First-principles data

Crystal	Space group	Functional	Result
Cs3O6PaSr2	C2/m	r2SCAN meta-GGA	cell volume V 491.5 Å³; number of formula units Z 2
α-PbF2	Pnma	DFT (PBE)	conventional cell volume (12 atoms) 202.4 Å³
Sn2GeSi	P21/m	DFT (PBEsol)	cell volume V 221.0 Å³; number of formula units Z 2
As2GaIn4Sb3	Cm	PET-OMat-S+D3(BJ) (machine-learned potential)	unit-cell volume 621.4 Å³; number of formula units Z 2